First-principles data

[DFT-r2SCAN] LaMn2B2 in I4/mmm: magnetisation = 0.71 T, spin polarisation at Fermi level = -38 %
[DD-RSH-CAM] 6H-SiC in P63mc, Li substituting for Si (site 1 of 3), 1 in 24 (remark: doubtful): theoretical widest gap near the Fermi level = 1.145 eV, net spin moment of the cell = 1 μB; vs expt.: undoped SiC (6H, P63mc): band gap = 3.0 eV (indirect)
[Stillinger-Weber (force field)] Cd2HgZnSe4 in I-4: volume = 26.5 Å³/atom
[DFT-HSE06] NaAuF4 in I4/mcm: electronic permittivity = 2.38, refractive index = 1.54, birefringence = 0.044, reflectance below the gap = 0.046, electronic polarisability = 6.19 Å³ per formula unit
[DFT-r2SCAN] Dy2GeO5 in C2/c: hydrostatic bulk modulus = 74.1 GPa
[r2SCAN+rVV10] TaS4 in C2/c, at T = 300 K: lattice thermal conductivity (a) = 14 W/(m K), lattice thermal conductivity (b) = 1.1 W/(m K), lattice thermal conductivity (c) = 1.4 W/(m K)
[PET-MAD-S 1.6+D3(BJ) (machine-learned potential)] W2SnS4Se2 in Cm, two-dimensional (2D) nanosheet, 2L: cleavage energy = 0.43 J/m2
[DFT-r2SCAN] Sc2AlGe in P2_1/m: wavelength (dip in reflectance) = 740 nm, reflectance (dip in reflectance) = 41 %
[r2SCAN+rVV10] film of ScAlN2 (100) [wurtzite (11-20)] on TiO2 (101) (I4_1/amd): work of separation = 1.45 J/m², shortest distance across = 1.79 Å, interface dipole = -1.85 eV
[DFT-PBEsol] Si2Ge3C in Imm2 (remark: without LO-TO splitting): top optical phonon = 644 cm-1
[an independent-particle absorption spectrum (r2SCAN, shifted to HSE06's gap)] Cd3Te2S in P3m1: theoretical height of the onset of absorption above the band gap = 0.09 eV, birefringence at 589 nm = 0.119, refractive index at 589 nm = 2.75
[mBEEF] Cs2Al2Se3S in Pm (remark: doubtful): hole mass (harmonic mean over directions) = 2.617 m_e